Br6 Cd1 Cr1 Tl1 [P312] was studied in CAM-B3LYP (remark: another spin order may be lower), where its magnetic moment per formula unit equals 3.00 μB.